{"formula": "Al₂HgSiP₄", "sg": "I-42m", "xc": "hybrid DFT (HSE06)", "calculated energy band gap [eV]": 2.4}
{"formula": "Fr3PtH5", "sg": "P4/mbm", "xc": "hybrid DFT (HSE06)", "calculated energy band gap [eV]": 2.6}
{"formula": "WMoV₄Ti₂C₄", "sg": "Cm", "xc": "BEEF-vdW", "calculated energy band gap [eV]": 0.0}
{"formula": "Cd₂SrO₃", "sg": "Immm", "case": "on the lattice of SrZn2O3", "xc": "hybrid DFT (HSE06)", "calculated energy band gap [eV]": 1.4}
{"formula": "C₂₈H₃₇N₃O₉", "sg": "P1", "xc": "hybrid DFT (HSE06)", "calculated energy band gap [eV]": 3.0}
{"formula": "CrNiMg₆O₈", "sg": "P4/mmm", "xc": "hybrid DFT (HSE06)", "calculated energy band gap [eV]": 0.0}
{"formula": "zinc-blende BP", "sg": "F-43m", "experiment": "band gap 2.0 eV (zinc blende)", "xc": "HSE06+D3", "calculated energy band gap [eV]": 1.9}
{"formula": "ThCr2Si2-type Co₂LaSi₂", "sg": "I4/mmm", "xc": "hybrid DFT (HSE06)", "calculated energy band gap [eV]": 0.0}